Calculated properties

Q: What does MS-B86bl give for U4ReOsAl6 intermetallic in P-3m1 (remark: another spin order may be lower)?
A: The net moment per formula unit is 8.95 μB.

Q: What does PBEsol+SOC give for NdRuAsO in P4/nmm (remark: other calculations of this phase find no net moment)?
A: The net moment per formula unit is 2.99 μB.

Task: estimate the HSE06 result for Mg3Zn5Pt4O16 in Cm.
Answer: net moment per formula unit 0.00 μB

Task: estimate the r2SCAN result for Mg2Rh10H3 (magnesium rhodium hydride) in P-3m1.
Answer: net moment per formula unit 0.00 μB

Task: estimate the r2SCAN+D4 result for Sb2As4Te3 in P-3m1.
Answer: net moment per formula unit 0.00 μB

Q: What does r2SCAN give for NaCd2F5 (sodium cadmium fluoride) in C2/c?
A: The net moment per formula unit is 0.00 μB.

Q: What does HSEsol give for IrCoAl2 intermetallic in P4/mmm?
A: The net moment per formula unit is 0.41 μB.

Task: estimate the rMS-RPBEl result for Pd6CoAl2 intermetallic in Fmmm (remark: another spin order may be lower).
Answer: net moment per formula unit 2.57 μB

Q: What does r2SCAN+rVV10 give for C6H4Cl2CuN2 in P21/c?
A: The net moment per formula unit is 0.00 μB.

Q: What does PBEsol give for ZrTi2Hg intermetallic in P42/mmc?
A: The net moment per formula unit is 0.00 μB.

Q: What does r2SCAN give for PtGe15Te8Se8 in P1?
A: The net moment per formula unit is 0.00 μB.

Q: What does r2SCAN give for monoclinic gallium(II) telluride?
A: The net moment per formula unit is 0.00 μB.

Task: estimate the r2SCAN result for Li3TlSnSe4 (lithium thallium tin selenide) in P-42m.
Answer: net moment per formula unit 0.00 μB

Task: estimate the r2SCAN result for YCoAl2 in Cmmm.
Answer: net moment per formula unit 0.00 μB

Task: estimate the r2SCAN result for Zn3Ta2O8 (zinc tantalum oxide) in C2/c.
Answer: net moment per formula unit 0.00 μB

Q: What does r2SCAN+rVV10 give for LaMg3InAs4 (lanthanum magnesium indium arsenide) in P63mc?
A: The net moment per formula unit is 0.00 μB.

Task: estimate the r2SCAN result for Fe2Os intermetallic in P-3m1.
Answer: net moment per formula unit 0.00 μB

Q: What does PBEsol+SOC give for Fe2Pt5Ni2Si (iron platinum nickel silicide) in P4/mmm (remark: doubtful; another spin order may be lower)?
A: The net moment per formula unit is 8.10 μB.

Q: What does r2SCANh give for ScVCl2F4 in P1?
A: The net moment per formula unit is 2.0 μB.

Task: estimate the r2SCAN result for Mn2Ru2Rh2SiGe in P-4m2 (remark: another spin order may be lower).
Answer: net moment per formula unit 8.13 μB

Task: estimate the r2SCAN+rVV10 result for NiPt3 intermetallic in Pmmm.
Answer: net moment per formula unit 2.10 μB

Task: estimate the r2SCAN+rVV10 result for Ca2EuBi2 intermetallic in P-3m1.
Answer: net moment per formula unit 0.00 μB

Q: What does r2SCAN give for RbKAs in R-3m?
A: The net moment per formula unit is 0.00 μB.

Q: What does r2SCAN give for Li2CaLuF8 (lithium calcium lutetium fluoride) in I-4?
A: The net moment per formula unit is 1.00 μB.